First-principles data

Cu2Ni6Co2H5 in P-3m1 by r2SCAN (remark: the magnetic order is undecided) -> FM stabilisation energy against the most favourable competing order -3 meV per magnetic atom